r2SCAN gives Mn3AlC (space group Pm-3m) a percentage of the positive CTE contribution offset by negative-Grüneisen modes at room temperature (r2SCAN) of 0.00 %, a fully quasi-harmonic mean linear thermal expansivity at room temperature computed with r2SCAN of 8.6 ppm/K and a mean linear CTE mismatch with 21 × 10⁻⁶/K at room temperature (r2SCAN) of 12.6 ppm/K. r2SCAN predicts that Heusler Fe$_2$VAl has a percentage of the positive CTE contribution offset by negative-Grüneisen modes at room temperature (r2SCAN) of 0.00 %, a fully quasi-harmonic mean linear thermal expansivity at room temperature computed with r2SCAN of 6.8 ppm/K and an isochoric thermal pressure coefficient with all vibrational modes fully excited (r2SCAN) of 5.47 MPa/K. r2SCAN gives Mo$_3$Si$_4$ (space group I4/mmm) a percentage of the positive CTE contribution offset by negative-Grüneisen modes at room temperature (r2SCAN) of 0.00 %, a fully quasi-harmonic mean linear thermal expansivity at room temperature computed with r2SCAN of 6.7 ppm/K and a mean linear CTE mismatch with 21 × 10⁻⁶/K at room temperature (r2SCAN) of 14.5 ppm/K. r2SCAN gives Li$_4$PbO$_4$ (space group Cmcm) a percentage of the positive CTE contribution offset by negative-Grüneisen modes at room temperature (r2SCAN) of 2 %, a fully quasi-harmonic mean linear thermal expansivity at room temperature computed with r2SCAN of 16.0 ppm/K and a product of the modulus of elasticity E and the squared mean coefficient of linear thermal expansion at room temperature from r²SCAN of 23.7 J/(m³ K²). r2SCAN gives L12 Fe$_3$Ga a percentage of the positive CTE contribution offset by negative-Grüneisen modes at room temperature (r2SCAN) of 0.00 %, a fully quasi-harmonic mean linear thermal expansivity at room temperature computed with r2SCAN of 13.6 ppm/K and a high-temperature α$_V$·B$_T$ (r2SCAN estimate) of 6.55 MPa/K.